Simulation summary

tetragonal NbSiC2 [P-4m2] by PBE => unit cell volume 49.83 Å³, number of atoms in the cell 4
SbClF8 [P-1] by r²SCAN+rVV10 => unit cell volume 279.6 Å³, number of atoms in the cell 20, volume per atom 13.98 Å³
trigonal RbMoSO6 [P312] by MACE-MPA-0 (machine-learned potential) => unit cell volume (9 atoms) 134.4 Å³
Li2Y2Zr5N8 [P-3m1] by r²SCAN => unit cell volume 205.7 Å³, number of atoms in the cell 17
orthorhombic Mo3VS8 [Imm2] by PBE+D3(BJ) => unit cell volume (Z = 2) 407.6 Å³, volume per atom 16.98 Å³
orthorhombic Si(NH3)H3I [Pmn2_1] by r²SCAN+D4 => unit cell volume (18 atoms) 250.0 Å³
trigonal chromium thiochloride [P3m1] by r²SCAN+rVV10 => unit cell volume 59.09 Å³, number of formula units Z 1
orthorhombic zirconium oxide [Pbcn] by PET-OMAD-S (machine-learned potential) (remark: doubtful: it relaxed to a cell whose proportions differ from the given one's by over 8%) => unit cell volume 133.0 Å³, number of atoms in the cell 12
hexagonal HfZr5O6 [P-62m] by SevenNet-0 (machine-learned potential) => unit cell volume 152.3 Å³, number of atoms in the cell 12, volume per atom 12.69 Å³
cubic Cu9P4 [Pm-3m] by r²SCAN => unit cell volume (13 atoms) 169.1 Å³
triclinic CdTlF6 [P-1] by HSE06+D3(BJ) => unit cell volume 136.9 Å³, number of formula units Z 1
brunogeierite (GeFe2O4) by PBEsol => unit cell volume (Z = 8) 580.6 Å³, volume per atom 10.37 Å³
CeOHI [R-3m] by MACE-MPA-0+D3(BJ) (machine-learned potential) => unit cell volume (hexagonal axes, 24 atoms) 453.2 Å³
Cu2AgGa2 [Cmmm] by r²SCAN => unit cell volume 152.0 Å³, number of atoms in the cell 10, volume per atom 15.20 Å³
orthorhombic V3W3B8 [Pmm2] by r²SCAN => unit cell volume 127.1 Å³, number of formula units Z 1
monoclinic CdPtO2(OH)2 [C2/m] by r²SCAN+rVV10 => unit cell volume (16 atoms) 169.8 Å³, volume per atom 10.61 Å³
tetragonal HfWO4 [I-4m2] by vdW-DF3-opt1 => unit cell volume (Z = 2) 148.6 Å³
Sc2HTe [P4/nmm] by r²SCAN+rVV10 => unit cell volume (8 atoms) 152.9 Å³
orthorhombic BaCaOS [Cmcm] by PBEsol => unit cell volume (16 atoms) 362.2 Å³
hexagonal Ti3InN2 [P6_3/mmc] by r²SCAN+D3(BJ) => unit cell volume (12 atoms) 149.7 Å³
tetragonal EuCu4Sn2 [I4/mcm] by HISS => unit cell volume 518.7 Å³, number of formula units Z 4, volume per atom 18.53 Å³
rhombohedral ScHfAsS2 [R-3m] by r²SCAN+D4 => unit cell volume (hexagonal axes) 664.8 Å³, number of atoms in the cell 30
monoclinic Ag3BiSe4 [C2/m] by HSE06 => unit cell volume 377.0 Å³, number of formula units Z 2
cubic K3MoBr6 [Fm-3m] by MACE-MPA-0 (machine-learned potential) => unit cell volume (40 atoms) 1487 Å³